Simulation summary

Q: What does r2SCAN+U shifted to the HSE06 gap give for Cs<sub>2</sub>KVF<sub>6</sub> (#166)?
A: The absorption threshold for vertical transitions at α = 10 μm⁻¹ is 7.52 eV, the linear absorption coefficient (direct transitions, 589 nm) is 0.00 per μm and the ideal solar cell efficiency η (thickness L = 0.5 μm, direct absorption) is 0.1 %.

Task: estimate the r2SCAN+rVV10 shifted to the HSE06 gap result for KNpS<sub>2</sub> (#166).
Answer: absorption threshold for vertical transitions at α = 10 μm⁻¹ 1.59 eV, linear absorption coefficient (direct transitions, 589 nm) 25 per μm and ideal solar cell efficiency η (thickness L = 0.5 μm, direct absorption) 32.7 %